Simulation summary

Task: estimate the first-order quasi-harmonic phonons in HSE06+D3 (with r2SCAN's k-mesh correction) result for monoclinic Al<sub>2</sub>GaTe<sub>3</sub> in C2/m, monoclinic.
Answer: Reuss bulk modulus at 300 K by HSE06 23.8 GPa, volume at 300 K with vibrations by HSE06 29.33 Å³ per atom and share of the positive part of the expansion at 300 K that modes with a negative Grüneisen parameter cancel, by HSE06 1 %